{"compound": "La2NiZn", "space_group": "No. 38", "method": "PET-OMat-S (machine-learned potential)", "min. optical phonon freq. at Γ (imag. as negative) [1/cm]": 53.14}
{"compound": "FrAuSe", "space_group": "No. 63", "method": "PBEsol", "min. optical phonon freq. at Γ (imag. as negative) [1/cm]": 18.44}
{"compound": "Tl2SnMg2Te4", "space_group": "No. 12", "method": "PBEsol", "min. optical phonon freq. at Γ (imag. as negative) [1/cm]": 29.09}
{"compound": "ZrWSe3Te", "space_group": "No. 156", "method": "rVV10", "min. optical phonon freq. at Γ (imag. as negative) [1/cm]": 26.57}
{"compound": "TaCo2", "space_group": "No. 65", "method": "r2SCAN", "min. optical phonon freq. at Γ (imag. as negative) [1/cm]": 99.60}
{"compound": "ordered Ga0.5Al0.5Bi", "space_group": "No. 160", "method": "r2SCAN", "min. optical phonon freq. at Γ (imag. as negative) [1/cm]": 33.76}
{"compound": "tetragonal LaVO4", "space_group": "No. 141", "method": "PBEsol", "min. optical phonon freq. at Γ (imag. as negative) [1/cm]": 82.40, "one-third of the trace of the high-frequency dielectric tensor": 4.250, "polarization-averaged long-wavelength refractive index": 2.062, "extraordinary minus ordinary refractive index": 0.231}
{"compound": "HfZnNi", "space_group": "I4mm", "method": "PET-OMat-S (machine-learned potential)", "min. optical phonon freq. at Γ (imag. as negative) [1/cm]": 135.5}